Calculated properties

According to HSE06, tetragonal Rh2AlO6 in P42/mnm has a maximum absolute site-projected moment within Rh spheres of 0.66 Bohr magnetons and a maximum absolute site-projected moment within O spheres of 0.25 Bohr magnetons.
According to HSE06, K2CuCoF6 in P4/mmm has a maximum absolute site-projected moment within Co spheres of 2.65 Bohr magnetons and a maximum absolute site-projected moment within Cu spheres of 0.84 Bohr magnetons.